First-principles data

[r²SCAN, quasi-harmonic to first order, at constant pressure, with the electrons' part, if any] VP2 in C2/m: CP (r²SCAN, T = 300 K) = 63.3 J/(mol K)
[r²SCAN, quasi-harmonic to first order, at constant pressure, with the electrons' part, if any] Zr6FeGa2 in P-62m: CP (r²SCAN, T = 300 K) = 225.0 J/(mol K)
[r²SCAN, quasi-harmonic to first order, at constant pressure, with the electrons' part, if any] Zr₆N₅ in #12: CP (r²SCAN, T = 300 K) = 227 J/(mol K)
[r²SCAN, quasi-harmonic to first order, at constant pressure, with the electrons' part, if any] ordered PbTe₀.₅Se₀.₅ in #166: CP (r²SCAN, T = 300 K) = 52.6 J/(mol K)
[r²SCAN, quasi-harmonic to first order, at constant pressure, with the electrons' part, if any] WV₂Ta₃C in #227: CP (r²SCAN, T = 300 K) = 157.5 J/(mol K)
[r²SCAN, quasi-harmonic to first order, at constant pressure, with the electrons' part, if any] L10 NiFe in #123: CP (r²SCAN, T = 300 K) = 47.8 J/(mol K)